First-principles data

compound, symmetry, theory, result
LaAgOTe, P4/nmm, r2SCAN, electronic part of the relative permittivity (ε_el) 7.46; ε_0 − ε_∞ 12.1; refractive index 2.73; double refraction 0.057; R (below E_g) 0.215; optical polarizability 14.6 Å³ per formula unit
BaCoRuO6, P312, HSE06, electronic part of the relative permittivity (ε_el) 7.17; refractive index 2.68; double refraction 0.950; R (below E_g) 0.208; optical polarizability 20.1 Å³ per formula unit
Rb2VO3, Cmcm, "HSE06, on the structure from r2SCAN+U", electronic part of the relative permittivity (ε_el) 3.22
MgCu2SiSe4, I-42m, r2SCAN, electronic part of the relative permittivity (ε_el) 7.19; ε_0 − ε_∞ 2.05; refractive index 2.68; double refraction 0.135; R (below E_g) 0.209; optical polarizability 28.2 Å³ per formula unit